Simulation summary

## Al$_{5}$Hf (P4/mmm)
r²SCAN results
magnetic moment per formula unit: 0.00 μB

## Ca$_{4}$SrSe$_{5}$ (I4/mmm)
vdW-DF-cx results
net magnetic moment: 0.00 μB/formula unit

## NiTc$_{9}$ (P2$_{1}$/m)
r²SCAN results
total magnetic moment: 0.00 μB per formula unit

## Co6PdPt (Fm-3m)
GGA-PBEsol results
net magnetic moment: 11.03 μB/formula unit

## AgBO$_{2}$ (silver metaborate) (P2$_{1}$/c)
r2SCAN+rVV10 results
magnetic moment per formula unit: 0.00 μB

## MoZn$_{3}$O$_{5}$ (P3)
r²SCAN results
net magnetic moment per f.u.: 0.03 μ_B

## Co$_{2}$BaSb$_{2}$ (Fmmm)
HSE06 results
remark: another spin order may be lower
magnetic moment: 3.45 μB/formula unit

## Al$_{3}$Ta$_{5}$B (P6$_{3}$/mcm)
r²SCAN results
magnetic moment: 0.00 μB/formula unit